DFT results

At the PBE level, Ti2Ta2Ni2C (I-4m2) shows a magnetic moment per formula unit of 0.00 μB.
At the r2SCAN level, Heusler GaZrNi₂ (Fm-3m, no. 225) shows a total spin moment of 0.00 μB per formula unit.
At the HSEsol level, Mo₁₂La₁₁TlN₃₆ (C2, no. 5) shows a magnetic moment per formula unit of 0.00 μB.
According to r²SCAN+U, SrV13O18 (P1) has a magnetic moment of 0.00 μB per formula unit.
According to PBEsol, VCrMoMn (P42/mmc) has a net moment per formula unit of 0.09 μB.
According to r²SCANh, BiGa2S4 (P4/nnc) has a magnetic moment per formula unit of 0.00 μB.
At the r2SCAN level, PtNiCoTa (Pmmm, no. 47) shows a magnetic moment of 0.00 μB per formula unit.
At the r2SCAN level, PtPdAg₂S₄ (Cmmm, no. 65) shows a magnetic moment of 0.00 μB per formula unit.
At the r2SCAN level, Rb2Cu3HgF12 (C2/m) shows a total magnetic moment of 1.52 μB per formula unit.
According to r2SCAN, CdK₄As₂ (R-3m, no. 166) has a total magnetic moment of 0.00 μB/formula unit.
At the r2SCAN level, Pt₃Te₂ (R32, no. 155) shows a magnetic moment of 0.00 μB per formula unit.
According to r2SCAN, Co5Pd4 (I4/mmm) (remark: another spin order may be lower) has a magnetic moment of 11.0 μB/formula unit.
According to r2SCAN, MgSr₃Ba₄ (P4/mmm, no. 123) has a total moment μ_tot of 0.2 μB per formula unit.
According to r²SCAN+rVV10, SnBNSe (P21) has a net moment of 0.00 μB/formula unit.
At the r2SCAN level, CuMnSrAs₂ (I-4m2, no. 119) shows a total magnetic moment of 4.0 μB per formula unit.
According to r2SCAN, AlBe₈CoFeSi (R3m, no. 160) has a total magnetic moment of 0.00 μB/formula unit.